DFT results

r2SCAN run on Ca₂Pt₈P in Amm2, orthorhombic finished: distance between the nearest platinum and phosphorus atoms = 2.18 Å, shortest Pt–Pt distance = 2.65 Å, distance between the nearest calcium and platinum atoms = 3.01 Å
r2SCAN run on Ti₅Fe₄Sb₄ in R3m, rhombohedral finished: distance between the nearest titanium and iron atoms = 2.41 Å, distance between the nearest iron and antimony atoms = 2.51 Å, shortest Ti–Ti distance = 2.67 Å